HfSiO4 in F-43m, (110) surface, 8.7 Å film; DFT-PBE; mean distance to the nearest neighbour: 1.677 Å; distance between the film's outermost nuclei: 8.705 Å; shortest distance between two atoms: 1.552 Å